Computed values

We ran MACE-MPA-0 (machine-learned potential) on tetragonal SnTiBa2O6 in P4/mmm and found that its unit cell volume is 138.3 Å³ and its number of atoms in the cell is 10.
When B2AsN in P-4m2 is calculated with DFT (r2SCAN), the cell volume V is 38.17 Å³ and the number of formula units Z is 1.
We ran DFT (r2SCAN) on rhombohedral Ir2KO4 in R-3m and found that its volume of the conventional unit cell (hexagonal axes) is 628.7 Å³ and its number of formula units Z is 6.
When rock-salt GaN in Fm-3m is calculated with DFT-PBE, the unit cell volume is 79.03 Å³ and the number of atoms in the cell is 8.
We ran DFT-PBEsol on monoclinic CuCo in C2/m and found that its unit-cell volume is 130.4 Å³, its number of atoms in the cell is 12 and its volume per atom is 10.87 Å³.
We ran DFT (r2SCAN) on tetragonal Sn5Mn8Ti7 in I-4m2 and found that its conventional cell volume (Z = 2) is 666.8 Å³.
We ran r2SCAN+rVV10 on cubic RhSbSe in P2_13 and found that its unit cell volume is 238.4 Å³ and its number of formula units Z is 4.
We ran RPBE on tetragonal Al4Ba in I4/mmm and found that its conventional cell volume is 240.2 Å³ and its number of atoms in the cell is 10.
When orthorhombic Zr2SrO5 in Cmmm is calculated with DFT (r2SCAN), the unit cell volume is 224.8 Å³, the number of formula units Z is 2 and the volume per atom is 14.05 Å³.
When monoclinic Be2FrF5 in C2 is calculated with DFT (r2SCAN), the volume of the unit cell (16 atoms) is 261.0 Å³.
We ran MACE-MPA-0 (machine-learned potential) on TaMo in Imma and found that its conventional cell volume is 134.2 Å³ and its number of formula units Z is 4.
When trigonal AgAlTe2 (silver aluminium telluride) in P3m1 is calculated with hybrid DFT (HSE06), the volume of the unit cell (4 atoms) is 107.5 Å³.
We ran DFT (r2SCAN) on rhombohedral ReBa2TlO6 in R-3 and found that its unit-cell volume (hexagonal axes) is 508.2 Å³ and its number of formula units Z is 3.
When trigonal Hg3S2Se in P3m1 is calculated with MACE-MPA-0 (machine-learned potential), the cell volume (Z = 2) is 340.8 Å³.
We ran r2SCAN+SOC on tetragonal Ti4ScHf3P4 in I4mm and found that its volume of the conventional unit cell (24 atoms) is 385.9 Å³.
When TaNbO5 in I4mm is calculated with MACE-MPA-0 (machine-learned potential), the unit cell volume (Z = 2) is 271.7 Å³.
We ran r2SCAN+rVV10 on monoclinic Pd4Rh3Mn2Mg4Ba2 in Cm and found that its cell volume is 611.7 Å³ and its number of formula units Z is 2.
When rhombohedral Au3Sr2Ge in R-3m is calculated with DFT (r2SCAN), the cell volume (hexagonal axes, 18 atoms) is 407.8 Å³.
When triclinic PtTi3S4Se2Te2 in P1 is calculated with rVV10, the unit cell volume is 271.2 Å³ and the number of formula units Z is 1.
When NaScBi2O6 in R3 is calculated with DFT-PBEsol, the unit-cell volume (hexagonal axes) is 420.4 Å³ and the number of formula units Z is 3.
When hexagonal In3CuIr2La3 in P-62m is calculated with DFT (r2SCAN), the cell volume V is 208.2 Å³, the number of formula units Z is 1 and the volume per atom is 23.13 Å³.
We ran DFT-PBEsol on trigonal Sn6Cu5Ag in P-3m1 and found that its unit cell volume (12 atoms) is 227.6 Å³.
When tetragonal Cd3WV2Ti2 in P4/mmm is calculated with DFT (r2SCAN), the unit-cell volume (Z = 1) is 137.8 Å³ and the volume per atom is 17.23 Å³.
We ran DFT (r2SCAN) on In3AlP4 in Amm2 and found that its cell volume V is 389.5 Å³ and its number of formula units Z is 2.
We ran DFT (r2SCAN) on cubic RhPSe in P2_13 and found that its volume of the unit cell (Z = 4) is 197.8 Å³ and its volume per atom is 16.48 Å³.
When monoclinic MnLi2F4 in P2_1/c is calculated with r2SCAN+U, the unit cell volume is 151.6 Å³ and the number of formula units Z is 2.
When monoclinic Mn6Mo2CrSi3 in C2/m is calculated with SevenNet-l3i5 (machine-learned potential), the unit cell volume (Z = 2) is 285.0 Å³.
When rhombohedral LiAg4F5 in R-3m is calculated with WC, the volume of the unit cell (hexagonal axes) is 385.0 Å³ and the number of formula units Z is 3.
We ran r2SCAN+U on monoclinic MoFeLi3O5 in P2_1 and found that its unit cell volume is 186.2 Å³ and its number of atoms in the cell is 20.
When Mg2PCl in R3m is calculated with DFT-PBEsol, the volume of the unit cell (hexagonal axes, Z = 3) is 297.6 Å³.
When orthorhombic Al2GaP2As in Imm2 is calculated with DFT-PBE, the unit cell volume (Z = 2) is 262.7 Å³.
When chalcopyrite copper indium telluride is calculated with SevenNet-0 (machine-learned potential), the conventional cell volume (16 atoms) is 499.0 Å³.